Crystal	Symmetry	Case	Method	Result
Pd₃Pt₅	P4/mmm	-	r2SCAN	spectral reflectance R(λ) at 450 nm 70 %; spectral reflectance R(λ) at 550 nm 76 %; spectral reflectance R(λ) at 633 nm 78 %; spectral reflectance R(λ) at 650 nm 79 %
Ni9CuSi2	P4/mmm	-	r2SCAN	B0 226 GPa
V₂PtN	R3̄m	-	r2SCAN	Bader partial charge averaged over V sites 1.38 e; Bader partial charge averaged over Pt sites -1.02 e; Bader partial charge averaged over N sites -1.75 e
CeMgN2	R-3m	-	r2SCAN	formation energy from the elements -1.27 eV/atom
In₄BPSb₄	R3m	-	HSE06	calculated energy gap 0.00 eV
Ag5Ga4	I4/mmm	-	r2SCAN	interband ε2 at 0.5 eV 146; interband ε2 at 0.75 eV 73; interband ε2 at 1 eV 62; interband ε2 at 1.25 eV 47; interband ε2 at 1.5 eV 30; interband ε2 at 2 eV 18
Ag₂CdSiSSe₃	Cm	biaxial ε∥ = +1%, (001) plane	SevenNet-0 (machine-learned potential)	minimum optical phonon frequency ω_min at the Γ point (imaginary modes negative) 32.87 cm-1
C10H14N8O2	P-1	-	r²SCAN+rVV10	Vzz(O) -13.4 ×10²¹ V/m²; O quadrupolar asymmetry parameter ηQ 0.86; O quadrupolar coupling magnitude 8.28 MHz; highest NQR transition frequency for O 2.24 MHz
Ni₃Pd₅	Cmmm	-	HSE06	calculated energy gap 0.00 eV
Li2WO4-IV	C2/c	at 300 K	r2SCAN	phonon frequency below which 50% of the heat is carried for a grain size of 100 nm 66 cm-1; phonon frequency below which 90% of the heat is carried for a grain size of 100 nm 283 cm-1
MoAl4	Cm	-	r2SCAN	Mo RMS displacement per axis at 0 K 0.031 Å; Al RMS displacement per axis at 0 K 0.053 Å
Hf₂MnFe₃	R3̄m	(011̄2) surface, terminated by a half-occupied layer of MnFe over Hf	r2SCAN	site-projected magnetic moment of the outermost Fe atoms 2.69 Bohr magnetons; site-projected magnetic moment of the outermost Mn atoms 3.59 Bohr magnetons; site-projected magnetic moment of the outermost Hf atoms 0.57 Bohr magnetons
CaPt2O5	P-1	no spin	r2SCAN	formation energy from the elements -1.32 eV/atom
Na2CuAuTe2	P-6m2	-	r²SCAN+rVV10	interband ε2 at 3 eV 6.9; interband ε2 at 5 eV 8.1
Fr2K(CO3)2	C2/m	-	r2SCAN	magnetic moment 0.09 μ_B/atom
Ti₂Ta₃Al₃	Pmmm	-	r2SCAN	CIE 1976 lightness 78; CIELAB a* 2; CIELAB b* (+ yellow, − blue) 3; chroma C* 4